DFT results

SnGeSe₂ [P2₁/c] / r2SCAN+rVV10 / net magnetic moment μ 0.00 μB per atom
TlCoCl₄ [P1̄] / r2SCAN+U+rVV10 / net magnetic moment μ 0.00 μB per atom